r²SCAN+rVV10 gives Au$_3$Sn$_2$Sb$_2$ (C2/m) a unit cell volume of 335.6 Å³, a number of atoms in the cell of 14 and a volume per atom of 23.97 Å³.
optPBE-vdW predicts that Ru$_6$Ge$_2$Si (P-62m) has a unit cell volume (9 atoms) of 125.7 Å³.
HSE06 predicts that SrMgSSe (R3m) has a unit cell volume (hexagonal axes) of 284.0 Å³, a number of formula units Z of 3 and a volume per atom of 23.66 Å³.
r2SCAN predicts that Y4Zn3Ga (Pmm2) has a unit cell volume of 188.2 Å³ and a number of atoms in the cell of 8.
PBEsol predicts that CdLa$_2$ (Cmcm) has a unit cell volume (Z = 4) of 369.4 Å³.
revTPSS gives NiZnAs (F-43m) a unit cell volume of 175.0 Å³, a number of atoms in the cell of 12 and a volume per atom of 14.58 Å³.
PBEsol predicts that Y2Mn2CoCuGe4 (C222) has a unit cell volume (Z = 2) of 324.4 Å³.
B3LYP gives ε-FeSi (P213) a unit cell volume of 93.76 Å³ and a number of formula units Z of 4.
PBEsol predicts that SiSb (P4/nmm) has a unit cell volume of 85.72 Å³ and a number of formula units Z of 2.
PET-OMAD-S (machine-learned potential) gives InGa3Al2N6 (P3m1) a unit cell volume (12 atoms) of 140.7 Å³.
HSE06 gives V$_{11}$Ni (Immm) a unit cell volume of 306.3 Å³ and a number of formula units Z of 2.
r²SCAN+rVV10 gives Na2SnBi3 (Pmn21) a unit cell volume (12 atoms) of 363.7 Å³.
PW91 predicts that zinc-blende AlP (F-43m) has a unit cell volume (8 atoms) of 166.7 Å³.
MACE-MPA-0 (machine-learned potential) gives SrCd$_2$Sn$_2$ (I4/mmm) a unit cell volume (10 atoms) of 289.1 Å³.
r2SCAN gives double perovskite Ca$_2$InSbO$_6$ a unit cell volume of 249.6 Å³ and a number of atoms in the cell of 20.
r2SCAN gives Mg$_3$BiSb (P3m1) a unit cell volume (Z = 1) of 134.6 Å³.
PET-MAD-S 1.6 (machine-learned potential) predicts that Li2Ge2Se3 (C2/m) has a unit cell volume of 328.5 Å³ and a number of atoms in the cell of 14.
rSCAN predicts that HfSiC$_2$ (P3m1) has a unit cell volume (Z = 1) of 52.15 Å³.
PBEsol predicts that orthorhombic TaNi$_3$ has a unit cell volume (8 atoms) of 95.12 Å³.
r2SCAN gives Ba$_2$AgO$_3$ (Immm) a unit cell volume (12 atoms) of 218.2 Å³.
SevenNet-0 (machine-learned potential) predicts that TaRuCo$_2$ (P4/mmm) has a unit cell volume of 52.24 Å³ and a number of atoms in the cell of 4.
r2SCAN gives LiPd (Pnma) a unit cell volume of 110.0 Å³ and a number of atoms in the cell of 8.
r²SCAN+rVV10 predicts that ScTi$_3$Sb (P4/nmm) has a unit cell volume (Z = 2) of 194.2 Å³.
HSE06 gives CaLa$_2$SnO$_6$ (R-3) a unit cell volume (hexagonal axes, 30 atoms) of 435.3 Å³ and a volume per atom of 14.51 Å³.